We ran r2SCAN+rVV10 on POCl2F [P21/c] and found that its elastic constant (C46) is -1.1 GPa. We ran r2SCAN+rVV10 on triclinic C$_{20}$H$_{20}$Br$_4$I$_2$N$_4$ [P$\bar{1}$] and found that its elastic constant (C24) is 10.0 GPa, its elastic constant (C25) is 3.0 GPa, its elastic constant (C26) is 2.8 GPa, its elastic constant (C34) is 2.0 GPa, its elastic constant (C35) is -3.8 GPa and its elastic constant (C36) is 1.7 GPa.